With BLYP, we obtain for platinum incorporated on the cobalt sublattice in Heusler FeCo2Ge in Fm-3m, No. 225 (1 of 16 replaced) a DOS near E_F (about ±0.4 eV) of 1.201 states/eV per atom, a net magnetic moment of the simulation cell (spin only) of 42.7 μB and a maximum spin magnetic moment on a single atom of 2.764 μB.
Calculations on La2Cr4Si3GeC2 in I4mm, No. 107 with DFT-PBEsol yield a DOS near E_F (about ±0.4 eV) of 0.728 states/eV per atom, a spin polarization near the Fermi level of 4.56 %, a G_VRH of 121.5 GPa, a Hill Young's modulus E_H of 290.8 GPa, a highest zone-center phonon frequency of the computed cell of 661.7 1/cm and a maximum spin magnetic moment on a single atom of 0.256 μB.
With DFT-PBEsol, we obtain for inverse perovskite Sc3InN a DOS near E_F (about ±0.4 eV) of 0.452 states/eV per atom.
With HSEsol, we obtain for Zr5MoN6 in P-6m2, No. 187 a DOS near E_F (about ±0.4 eV) of 0.318 states/eV per atom.
Calculations on zinc incorporated on the copper sublattice in MgPd9Cu2 in P4/mmm, No. 123 (1 of 8 replaced) with DFT-HSE06 yield a DOS near E_F (about ±0.4 eV) of 0.639 states/eV per atom.
Calculations on antimony incorporated on the silicon sublattice in Ir2AuSi2 in I4/mmm, No. 139 (1 of 18 replaced) with DFT-r2SCAN yield a DOS near E_F (about ±0.4 eV) of 0.184 states/eV per atom.
Calculations on a neutral Sn interstitial in InSnSe3 in P-1 (30-atom cell) with DFT-PBEsol (remark: doubtful: the average over energy may be far from the value at the Fermi level itself, and can even change the other way) yield a DOS near E_F (about ±0.4 eV) of 0.216 states/eV per atom.
Calculations on Sr5CaAg4Zn2 in C2/m, No. 12 (external pressure of 2 GPa) with DFT-PBEsol yield a DOS near E_F (about ±0.4 eV) of 0.715 states/eV per atom.